Calculated properties

We ran r2SCAN+U on La15Cu16O45(BO3) (space group Cm) and found that its conventional cell volume is 1851 Å³ and its number of atoms in the cell is 160.

We ran GGA-PBE on ordered Hf₀.₅Ti₀.₅O₂ (space group No. 5) and found that its conventional cell volume is 154.2 Å³ and its number of atoms in the cell is 12.